Calculated properties

At the r2SCAN level, Cu3 N5 Sr6 (P4_2mc, #105) shows a shear modulus G of 30.2 GPa, a Young's modulus of elasticity of 78.7 GPa, a lateral contraction ratio ν of 0.30, a density of 4.79 g/cm3, an incompressibility K of 66.8 GPa and a Ranganathan–Ostoja-Starzewski anisotropy index of 0.34.

According to r2SCAN, Li4 Pt3 Si1 (R32, #155) has a shear modulus G of 39.3 GPa, a Young's modulus of elasticity of 104 GPa, a lateral contraction ratio ν of 0.32, a density of 9.39 g/cm3, an incompressibility K of 90.9 GPa and a Ranganathan–Ostoja-Starzewski anisotropy index of 1.2.

At the r2SCAN level, Al2 Pd5 U1 (I4/mmm, #139) shows a shear modulus G of 52 GPa and a Young's modulus of elasticity of 140 GPa.

According to r2SCAN, Al51 Ca4 Cr7 (P-3m1, #164) has a shear modulus G of 57.2 GPa, a Young's modulus of elasticity of 139 GPa, a lateral contraction ratio ν of 0.21, a density of 3.07 g/cm3, an incompressibility K of 80.9 GPa and a Ranganathan–Ostoja-Starzewski anisotropy index of 0.02.

According to r2SCAN, Al1 Au3 Mg2 (Cmmm, #65) has a shear modulus G of 33.3 GPa, a Young's modulus of elasticity of 90.2 GPa, a lateral contraction ratio ν of 0.35, a density of 10.8 g/cm3, an incompressibility K of 103 GPa and a Ranganathan–Ostoja-Starzewski anisotropy index of 2.2.

At the r2SCAN level, FeCoPd3Ge3 (P-31m) shows a shear modulus G of 47 GPa and a Young's modulus of elasticity of 125 GPa.

Measurements on Cu3Al (bcc, Im-3m) find a Young's modulus of 81.4 GPa (polycrystal, 873 K). At the r2SCAN level, L12 Cu3Al shows a shear modulus G of 49 GPa and a Young's modulus of elasticity of 132 GPa.

At the r2SCAN level, Ti2Rh5Al (Pbam) shows a shear modulus G of 108 GPa, a Young's modulus of elasticity of 279 GPa, a lateral contraction ratio ν of 0.30, a density of 9.49 g/cm3, an incompressibility K of 231 GPa and a Ranganathan–Ostoja-Starzewski anisotropy index of 0.54.

According to r2SCAN+rVV10, K2 Ni3 Se4 (Fddd, #70) has a shear modulus G of 13 GPa and a Young's modulus of elasticity of 35 GPa.

According to r2SCAN, Th2Si (I4/mcm) has a shear modulus G of 45 GPa and a Young's modulus of elasticity of 113 GPa.

According to r2SCAN, Al6 Br1 F1 Na4 O24 Si6 Tl4 (P2, #3) has a shear modulus G of 29 GPa and a Young's modulus of elasticity of 74 GPa.

At the r2SCAN level, LiAg2SbSeS3 (Pmn21) shows a shear modulus G of 12 GPa and a Young's modulus of elasticity of 32 GPa.

At the r2SCAN level, Ir1 Mg1 O6 Zn2 (R3, #146) shows a shear modulus G of 71.1 GPa, a Young's modulus of elasticity of 187 GPa, a lateral contraction ratio ν of 0.32, a density of 7.02 g/cm3, an incompressibility K of 167 GPa and a Ranganathan–Ostoja-Starzewski anisotropy index of 0.05.

At the r2SCAN level, As6 Sc5 Zr5 (Amm2, #38) shows a shear modulus G of 67.2 GPa, a Young's modulus of elasticity of 169 GPa, a lateral contraction ratio ν of 0.25, a density of 6.01 g/cm3, an incompressibility K of 114 GPa and a Ranganathan–Ostoja-Starzewski anisotropy index of 0.13.

According to r2SCAN+rVV10, N2 O1 Zr6 (Pnnm, #58) has a shear modulus G of 95 GPa and a Young's modulus of elasticity of 239 GPa.

At the r2SCAN+U level, Cu2CrF6 (Pnnm) shows a shear modulus G of 18.6 GPa, a Young's modulus of elasticity of 49.4 GPa, a lateral contraction ratio ν of 0.33, a density of 4.26 g/cm3, an incompressibility K of 38.4 GPa and a Ranganathan–Ostoja-Starzewski anisotropy index of 1.6.

According to PBEsol, Ba1 Nb1 O6 Si1 Sr1 (F-43m, #216) has a shear modulus G of 99 GPa and a Young's modulus of elasticity of 255 GPa.

According to r2SCAN, Ca1 Ga2 Ir1 Rh1 (I-4m2, #119) has a shear modulus G of 44.2 GPa, a Young's modulus of elasticity of 117 GPa, a lateral contraction ratio ν of 0.32, a density of 8.69 g/cm3, an incompressibility K of 109 GPa and a Ranganathan–Ostoja-Starzewski anisotropy index of 0.28.

At the r2SCAN+rVV10 level, Ir1 P1 S3 Se1 (C2/m, #12) shows a shear modulus G of 20.8 GPa, a Young's modulus of elasticity of 53.2 GPa, a lateral contraction ratio ν of 0.28, a density of 5.30 g/cm3, an incompressibility K of 28.0 GPa and a Ranganathan–Ostoja-Starzewski anisotropy index of 12.

According to r2SCAN, HfTaNbIr (F-43m) has a shear modulus G of 80.0 GPa, a Young's modulus of elasticity of 213 GPa, a lateral contraction ratio ν of 0.33, a density of 15.5 g/cm3, an incompressibility K of 213 GPa and a Ranganathan–Ostoja-Starzewski anisotropy index of 0.12.

According to r2SCAN, Al1 Co2 Hf2 Pt2 Zn1 (P-4m2, #115) has a shear modulus G of 70.4 GPa, a Young's modulus of elasticity of 187 GPa, a lateral contraction ratio ν of 0.33, a density of 13.1 g/cm3, an incompressibility K of 179 GPa and a Ranganathan–Ostoja-Starzewski anisotropy index of 0.88.

At the r2SCAN level, Co2AlSi (Fm-3m) shows a shear modulus G of 123 GPa, a Young's modulus of elasticity of 310 GPa, a lateral contraction ratio ν of 0.27, a density of 6.65 g/cm3, an incompressibility K of 222 GPa and a Ranganathan–Ostoja-Starzewski anisotropy index of 0.22.

At the r2SCAN+U level, Hg1 O32 Sr3 V12 (C2/m, #12) shows a shear modulus G of 19 GPa and a Young's modulus of elasticity of 51 GPa.

At the r2SCAN+rVV10 level, KAs4O6Br (P6/mmm) shows a shear modulus G of 21.3 GPa, a Young's modulus of elasticity of 55.6 GPa, a lateral contraction ratio ν of 0.31, a density of 4.06 g/cm3, an incompressibility K of 35.2 GPa and a Ranganathan–Ostoja-Starzewski anisotropy index of 11.